compound & symmetry & case & method & ω at 50% κ$_{ph}$ accumulation [1/cm] & ω at 90% κ$_{ph}$ accumulation [1/cm] \\
\hline
IrSrCl$_6$ & C2/c, No. 15 & at 300 K & r2SCAN+rVV10 & 28 & 58 \\
AgRb$_2$PS$_4$ & P-1, No. 2 & at 300 K & r2SCAN+rVV10 & 23 & 91 \\
Li4SrBi2 & R-3m & at 300 K & r2SCAN & 38 & 70 \\
R-niobia & C2/m, No. 12 & at 600 K & r2SCAN & 93 & 458 \\
TiRa$_3$S$_5$ & I4/mcm, No. 140 & at 300 K & r2SCAN+rVV10 & 30 & 138 \\
MgMn2(BO3)2 & R-3 & at 600 K & r2SCAN+U & 87 & 376 \\
LuCsSe$_2$ & R-3m, No. 166 & at 600 K & r2SCAN+rVV10 & 44 & 96 \\
Ca$_4$NF$_5$ & Immm, No. 71 & at 600 K & r2SCAN & 96 & 302 \\
ScKSeS & R3m, No. 160 & at 300 K & r2SCAN & 77 & 160 \\
SrBiO$_5$As & P-1, No. 2 & at 300 K & r2SCAN & 39 & 147 \\
Sc$_2$CaS$_4$ & Pnma, No. 62 & at 600 K & r2SCAN & 72 & 223 \\
BiYTe$_3$ & P2$_1$/m, No. 11 & at 300 K & r2SCAN+rVV10 & 20 & 70 \\
BiAsTeSe$_2$ & R3m, No. 160 & at 300 K & r2SCAN+rVV10 & 30 & 107 \\
ZrGeTeSe3 & Cmc21 & at 600 K & r2SCAN+rVV10 & 38 & 88 \\
SnSc$_2$MgO$_6$ & R3, No. 146 & at 300 K & r2SCAN & 74 & 199 \\
IrWO6 & P21/c & at 300 K & r2SCAN & 92 & 204 \\